{"compound": "Cd2Hg2SSeTe2", "space_group": "Cmm2", "method": "optB88-vdW", "unit-cell volume [Å³]": 524.7, "number of formula units Z": 2}
{"compound": "Cd2PI", "space_group": "P3m1", "method": "rev-vdW-DF2", "unit-cell volume (4 atoms) [Å³]": 128.1, "volume per atom [Å³]": 32.01}
{"compound": "Mg3CdZn4O8", "space_group": "Pm", "method": "SevenNet-0 (machine-learned potential)", "unit-cell volume [Å³]": 205.5, "number of formula units Z": 1}
{"compound": "Y2NiPtGa4Al8", "space_group": "I4/mmm", "method": "r²SCAN", "unit-cell volume (32 atoms) [Å³]": 564.3}